Q: What does DFT-LDA give for NbRh5 in Cmmm (+2.4% biaxial strain in the (001) plane, other dimensions held)?
A: The theoretical bandgap energy is 0.00 eV.

Task: estimate the TASK result for B2NP in P-4m2, no. 115.
Answer: theoretical bandgap energy 0.75 eV

Task: estimate the HSE06 hybrid DFT result for Ag2ScAlO4 in P-3m1, no. 164.
Answer: theoretical bandgap energy 2.96 eV

Q: What does r²SCAN-L give for Hf2WAg in P4/mmm?
A: The theoretical bandgap energy is 0.00 eV.

Task: estimate the GW (G₀W₀@r²SCAN) result for LiAg3O2 in Ibam.
Answer: theoretical bandgap energy 1.82 eV

Q: What does r2SCAN meta-GGA give for Rh2NiGa in P4/mmm, no. 123?
A: The theoretical bandgap energy is 0.00 eV.

Task: estimate the r²SCAN+rVV10 result for C6H5Br3Se in C2/c, no. 15.
Answer: theoretical bandgap energy 1.82 eV

Task: estimate the HSE06 hybrid DFT result for Al4Si3N8 in P3m1, no. 156.
Answer: theoretical bandgap energy 3.74 eV

Task: estimate the r²SCAN+rVV10 result for K3Mn5Al2Ge2O18 in P21, no. 4.
Answer: theoretical bandgap energy 0.82 eV

Task: estimate the r2SCAN meta-GGA result for NbTc2Sb in Fm-3m, no. 225.
Answer: theoretical bandgap energy 0.00 eV

Task: estimate the HSE06 hybrid DFT result for HgSnS in P3m1, no. 156.
Answer: theoretical bandgap energy 0.68 eV

Task: estimate the DD-r²SCANH result for Al6PAs5 in C222, no. 21.
Answer: theoretical bandgap energy 2.22 eV

Task: estimate the HSE06 hybrid DFT result for Rb2PaTaO6 in P4mm, no. 99.
Answer: theoretical bandgap energy 4.83 eV

Q: What does HSE06 hybrid DFT give for C6H16Br4CuN2 in P-1, no. 2?
A: The theoretical bandgap energy is 2.17 eV.

Q: What does HSE06 hybrid DFT give for Ga2SnGeS6 in Fdd2 (on the r2SCAN+rVV10 structure)?
A: The theoretical bandgap energy is 2.21 eV.

Q: What does HSE06 hybrid DFT give for CdBeS2 in Pmc21, no. 26?
A: The theoretical bandgap energy is 3.25 eV.

Q: What does HSE06+D3 give for TeO2 in P-421m?
A: The theoretical bandgap energy is 3.84 eV.
In experiments on TeO2 (α, P41212), the optical gap is 3.75 eV.

Task: estimate the HSE06 hybrid DFT result for MgNiFeRuO6 in R3, no. 146.
Answer: theoretical bandgap energy 2.28 eV

Task: estimate the HSEsol+SOC result for CaIn4Bi2 in C2/m, no. 12.
Answer: theoretical bandgap energy 0.00 eV

Task: estimate the HSE06 hybrid DFT result for Ce4AsS3 in I4/mmm.
Answer: theoretical bandgap energy 0.00 eV

Q: What does r2SCAN meta-GGA give for AlTaO4 in Pbcn?
A: The theoretical bandgap energy is 3.88 eV.

Task: estimate the HSE06 hybrid DFT result for C8H20N6O4S2 in P-1, no. 2.
Answer: theoretical bandgap energy 4.24 eV

Task: estimate the HSE06 hybrid DFT result for Rb2KCrF6 in Fm-3m, no. 225.
Answer: theoretical bandgap energy 6.02 eV

Q: What does HSE06 hybrid DFT give for a substitutionally disordered alloy of Cu2Cd0.5Mn0.5SiS4 in Pmn21, no. 31?
A: The theoretical bandgap energy is 2.62 eV.